{"formula": "TaMoN", "sg": "R3m", "xc": "r²SCAN", "ΔEf [eV atom⁻¹]": -0.56}
{"formula": "Ni7V2O11", "sg": "Cm", "xc": "r2SCAN+U", "ΔEf [eV atom⁻¹]": -1.55}
{"formula": "Bi4Sb2Te9", "sg": "Cm", "case": "two-dimensional structure, 1 layer", "xc": "PET-MAD-S 1.6+D3(BJ) (machine-learned potential)", "ΔEf [eV atom⁻¹]": -0.18}
{"formula": "Nb6GeAs", "sg": "Pm-3", "xc": "r²SCAN", "ΔEf [eV atom⁻¹]": -0.39}
{"formula": "LiPt2Be", "sg": "Fm-3m", "xc": "r²SCAN", "ΔEf [eV atom⁻¹]": -0.72}
{"formula": "FeGa2Te4", "sg": "I-4", "xc": "r2SCAN+rVV10", "ΔEf [eV atom⁻¹]": -0.27}
{"formula": "CaCu4Al", "sg": "Cmmm", "xc": "r²SCAN", "ΔEf [eV atom⁻¹]": -0.21}
{"formula": "ThCr2Si2-type LaPd2As2", "xc": "r²SCAN", "ΔEf [eV atom⁻¹]": -0.99}
{"formula": "BaLu2F8", "sg": "C2/m", "xc": "r²SCAN", "ΔEf [eV atom⁻¹]": -4.38}
{"formula": "SrCu2Be3", "sg": "P6/mmm", "xc": "r²SCAN", "ΔEf [eV atom⁻¹]": 0.14}
{"formula": "zinc-blende BeS", "sg": "F-43m", "xc": "r2SCAN+rVV10", "ΔEf [eV atom⁻¹]": -1.24, "expt.": "formation enthalpy = -56.1 kcal/mol (298 K)"}
{"formula": "Be6B2O9", "sg": "P1", "xc": "r²SCAN", "ΔEf [eV atom⁻¹]": -2.83}